V3Te4 (C2/m, no. 12), dilute Si impurity
functional: r²SCAN
remark: it replaces V; with a chemical potential of -0.92 eV for the replaced atom
solution energy relative to the elemental solute: 0.94 eV

HfGe2 (hafnium digermanide) (Cmcm, no. 63), dilute Ru impurity
functional: r²SCAN
remark: it replaces Ge; with a chemical potential of -0.06 eV for the replaced atom
solution energy relative to the elemental solute: 0.22 eV